When the (001) facet of GaVI2Br [Pnma] is calculated with band alignment (HSE06, as a correction to r²SCAN+rVV10), the limiting barrier from silicon by HSE06 is 0.06 eV, the barrier for holes from silicon by HSE06 at the most stable face is 0.06 eV and the barrier for electrons from silicon by HSE06 at the most stable face is 1.29 eV.